1. Ga(010) deposited on Sc-terminated aluminium diboride-type ScB2(11−21): r2SCAN+rVV10 work of interfacial separation per unit area 2.70 J m-2, interfacial work of adhesion (bounded above by 2γ of the metal) 2.64 J m-2, Young contact angle θY 0 degrees, interlayer distance at the interface 1.09 angstrom
2. R-3m CuCrO2(1-102) on P4/nmm PbBrF(001): r2SCAN+rVV10 interface separation energy 0.41 J m-2, shortest film–substrate distance 2.88 angstrom, interface dipole potential 0.39 eV
3. P63mc CdSe(10-10) on R3m MoS2(0001): r2SCAN+rVV10 interface separation energy 0.26 J m-2, shortest film–substrate distance 3.34 angstrom, interface dipole potential 0.06 eV
4. Tm2O2S(0001) on an ilmenite-type CaSnO3(0001) substrate: r2SCAN+rVV10 interface separation energy 0.77 J m-2, shortest film–substrate distance 2.30 angstrom, interface dipole potential 2.97 eV
5. CuGaTe2(110) on an InGaAs2(112) [zincblende (110)] substrate, fit 2: r2SCAN+rVV10 interface separation work (W_sep) 1.20 J m-2, shortest cross-interface distance d_min 2.34 angstrom, interface dipole energy 0.02 eV
6. SnO2(101) on a CaMg2As2(0001) substrate: r2SCAN+rVV10 interface separation energy 1.78 J m-2, shortest film–substrate distance 1.90 angstrom, interface dipole potential 1.80 eV
7. P4/nmm BaHCl(001) on I-42d CuGaTe2(110): r2SCAN+rVV10 interface separation energy 0.17 J m-2, shortest film–substrate distance 3.47 angstrom, interface dipole potential 0.08 eV
8. SrHg(100) on a NaCl(100) substrate: r2SCAN+rVV10 (remark: this method failed a lab check: work of separation) interface separation energy 0.444 J m-2
9. R-3m Sr3V2O8(01-12) on Fm-3m MgS(100): r2SCAN+rVV10 interface separation energy 0.84 J m-2, shortest film–substrate distance 2.06 angstrom, interface dipole potential -1.51 eV
10. MgB2(0001) on a Zr2Ni(110) substrate: r2SCAN+rVV10 interface separation energy 7.04 J m-2, shortest film–substrate distance 2.46 angstrom, junction contact potential 2.50 eV
11. WSe2(0001) on a SnSe2(0001) substrate: r2SCAN+rVV10 interface separation work (W_sep) 0.27 J m-2, shortest cross-interface distance d_min 3.59 angstrom
12. cubic GeTe(111) on a SnS2(0001) substrate: r2SCAN+rVV10 interface separation energy 0.279 J m-2, shortest film–substrate distance 2.78 angstrom, interface dipole potential -0.552 eV
13. HgCdTe2(100) [zincblende (110)] on a cubic CdS(110) substrate: r2SCAN+rVV10 interface separation energy 0.305 J m-2, shortest film–substrate distance 2.54 angstrom, interface dipole potential -0.398 eV
14. ZnTe(110) on a CdZnTe2(112) [zincblende (110)] substrate: r2SCAN+rVV10 interface separation energy 0.830 J m-2, shortest film–substrate distance 2.64 angstrom, interface dipole potential 0.0178 eV
15. CaZrO3(010) on a tetragonal ZrO2(001) substrate: r2SCAN+rVV10 interface separation energy 1.79 J m-2, shortest film–substrate distance 2.05 angstrom, interface dipole potential -1.73 eV
16. MoSi2(001) on a K2PtCl4(111) substrate: r2SCAN+rVV10 (remark: this method failed a lab check: work of separation) interface separation energy 0.67 J m-2
17. rhombohedral LaAlO3(10-14) on a LaTaO4(100) substrate: r2SCAN+rVV10 interface separation energy 1.56 J m-2, shortest film–substrate distance 2.33 angstrom, interface dipole potential 0.794 eV
18. Ca3BN3(110) on an YNbO4(010) substrate: r2SCAN+rVV10 interface separation energy 1.12 J m-2, shortest film–substrate distance 1.94 angstrom, interface dipole potential -2.14 eV
19. BP(111)B on a B6As(0001) substrate, fit 2: r2SCAN+rVV10 interface separation energy 4.16 J m-2, shortest film–substrate distance 1.93 angstrom
20. Sb(0001) on La2O3(0001) (A-type sesquioxide structure): r2SCAN+rVV10 (remark: this method failed a lab check: a work of adhesion's change between two substrates) work of interfacial separation per unit area 0.320 J m-2, interfacial work of adhesion (bounded above by 2γ of the metal) 0.325 J m-2, Young contact angle θY 85.4 degrees
21. Sb2S3(100) on a cubic LaAlO3(110) substrate: r2SCAN+rVV10 interface separation energy 0.664 J m-2, shortest film–substrate distance 2.30 angstrom, interface dipole potential 0.149 eV
22. Fm-3m BaO(100) on F-43m GaP(100): r2SCAN+rVV10 interface separation energy 1.23 J m-2, shortest film–substrate distance 1.91 angstrom, interface dipole potential -3.14 eV
23. Fm-3m TbTe(100) on Pmmn Cu3Al(001): r2SCAN+rVV10 interface separation energy 1.47 J m-2, shortest film–substrate distance 2.58 angstrom, junction contact potential -1.41 eV
24. GaGeTe(0001) on a Ba3As14(011) substrate: r2SCAN+rVV10 interface separation energy 0.10 J m-2, shortest film–substrate distance 3.34 angstrom, interface dipole potential 0.05 eV
25. TiN(100) on an InSb(100) substrate: r2SCAN+rVV10 (remark: this method failed a lab check: work of separation) interface separation energy 0.732 J m-2
26. TmIn3(111) on a Pd(111) substrate: r2SCAN+rVV10 interface separation energy 3.46 J m-2, shortest film–substrate distance 2.48 angstrom, junction contact potential -1.20 eV
27. Au(001) deposited on Ti-terminated tetragonal perovskite-type PbTiO3(100): r2SCAN+rVV10 (remark: this method failed a lab check: a work of adhesion's change between two substrates) work of interfacial separation per unit area 0.89 J m-2, interfacial work of adhesion (bounded above by 2γ of the metal) 0.89 J m-2, Young contact angle θY 111 degrees
28. Rb3AuO(110) on a CuGaS2(110) substrate: r2SCAN+rVV10 interface separation energy 0.405 J m-2, shortest film–substrate distance 3.37 angstrom, interface dipole potential -2.81 eV
29. In(101) on an Al4C3(0001) substrate, fit 2: r2SCAN+rVV10 (remark: this method failed a lab check: work of separation) interface separation energy 0.720 J m-2
30. Ir(001) on Sc2O3(110) (bixbyite structure): r2SCAN+rVV10 (remark: this method failed a lab check: a work of adhesion's change between two substrates) work of interfacial separation per unit area 1.73 J m-2, interfacial work of adhesion (bounded above by 2γ of the metal) 1.73 J m-2, Young contact angle θY 121 degrees
31. Cmcm Gd3NbO7(100) on Fd-3m Ca2Ta2O7(110): r2SCAN+rVV10 interface separation energy 2.86 J m-2, shortest film–substrate distance 1.90 angstrom, interface dipole potential -2.92 eV
32. Li(110) deposited on Al-terminated 211 MAX-type Nb2AlC(0001): r2SCAN+rVV10 work of interfacial separation per unit area 2.14 J m-2, interfacial work of adhesion (bounded above by 2γ of the metal) 1.10 J m-2, Young contact angle θY 0 degrees, interlayer distance at the interface 2.19 angstrom